SevenNet-l3i5 (machine-learned potential) predicts that Ga₂Ge₂O₇ (C2/c, #15) has a conventional cell volume of 552.7 Å³, a number of atoms in the cell of 44 and a volume per atom of 12.56 Å³.